Calculated properties

| compound | space group | method | remark | result |
|---|---|---|---|---|
| GaAlNSb | Pmm2 | GGA-PBE | - | unit cell volume 76.91 Å³; number of atoms in the cell 4; volume per atom 19.23 Å³ |
| Ga8NAs7 | R3 | GGA-PBEsol | - | unit cell volume (hexagonal axes, 48 atoms) 926.6 Å³ |
| TaZrSi | I4/mmm | HSE | - | unit cell volume (12 atoms) 210.2 Å³; volume per atom 17.52 Å³ |
| H2S | P4_2nm | r²SCAN+D3(BJ) | doubtful | unit cell volume (6 atoms) 85.48 Å³ |
| delta-AlO(OH) | Pmn2_1 | r²SCAN0 | - | unit cell volume (8 atoms) 55.44 Å³ |
| Au5Si3 | C2/m | r²SCAN | - | unit cell volume 590.4 Å³; number of atoms in the cell 32; volume per atom 18.45 Å³ |
| FeCo3Ni2 | P3m1 | EAM (force field) | - | unit cell volume (6 atoms) 66.65 Å³ |
| Cu2HgSiS4 | Pmn2_1 | r²SCAN | - | unit cell volume 307.5 Å³; number of atoms in the cell 16 |
| RaZn3Se4 | P3121 | r²SCAN+rVV10 | - | unit cell volume 627.6 Å³; number of atoms in the cell 24 |
| ZnCoPu2O8 | Cmmm | r²SCAN+U | - | unit cell volume (24 atoms) 293.5 Å³; volume per atom 12.23 Å³ |
| HBrO | P212121 | r²SCAN+rVV10 | - | unit cell volume (Z = 4) 220.2 Å³ |
| YInN2 | R-3m | GGA-PBEsol | - | unit cell volume (hexagonal axes, Z = 3) 160.5 Å³; volume per atom 13.38 Å³ |
| Nb2FeB2 | Cmmm | r²SCAN | - | unit cell volume 115.3 Å³; number of atoms in the cell 10; volume per atom 11.53 Å³ |
| SiSe | Pnma | r²SCAN | - | unit cell volume 184.9 Å³; number of atoms in the cell 8 |
| BaScCuTe3 | P2_1/m | PET-OMat-S (machine-learned potential) | - | unit cell volume 373.7 Å³; number of formula units Z 2 |
| Cs4MgAs2Cl12 | R-3m | GGA-PBEsol | - | unit cell volume (hexagonal axes, 57 atoms) 1640 Å³; volume per atom 28.77 Å³ |
| Ti2Mo5Co | Pmmm | HSE | - | unit cell volume (Z = 1) 119.7 Å³ |
| Ta49As6Se17 | Pmm2 | r²SCAN+rVV10 | - | unit cell volume (Z = 1) 1323 Å³ |
| YPdPb | P-62m | r²SCAN | - | unit cell volume 203.8 Å³; number of atoms in the cell 9; volume per atom 22.65 Å³ |
| GeNb2O7 | Pnna | r²SCAN+rVV10 | - | unit cell volume 438.8 Å³; number of formula units Z 4 |
| LaY3O6 | Cm | PET-OMat-S (machine-learned potential) | - | unit cell volume (Z = 2) 291.6 Å³ |
| Hg3ZnS3Te | Pm | rMS-RPBEl | - | unit cell volume 217.2 Å³; number of formula units Z 1; volume per atom 27.15 Å³ |
| Co4NiGa5 | P4/m | r²SCAN | - | unit cell volume (10 atoms) 117.8 Å³; volume per atom 11.78 Å³ |
| MnV3O6 | P1 | r²SCAN+U | - | unit cell volume (Z = 1) 102.8 Å³ |
| Li3CdIr4Rh4Al4 | P-43m | GGA-PBEsol | - | unit cell volume (Z = 1) 210.4 Å³ |
| InAl7N8 | P3m1 | GGA-PBEsol | - | unit cell volume (16 atoms) 176.7 Å³ |
| Ce3TiO7 | Cmcm | r²SCAN+U | - | unit cell volume (Z = 4) 613.8 Å³ |
| FrScTe2 | P6_3/mmc | GGA-PBEsol | - | unit cell volume (8 atoms) 281.2 Å³ |
| rock-salt ZrN | - | SCAN | - | unit cell volume (Z = 4) 95.69 Å³; volume per atom 11.96 Å³ |
| ScAl2In3N6 | P31m | MS2 | - | unit cell volume (12 atoms) 162.5 Å³; volume per atom 13.54 Å³ |
| rock-salt LaO | - | r²SCAN+rVV10 | - | unit cell volume 135.0 Å³; number of formula units Z 4; volume per atom 16.88 Å³ |
| SrY2In2 | P4/mbm | r²SCAN | - | unit cell volume (10 atoms) 301.4 Å³ |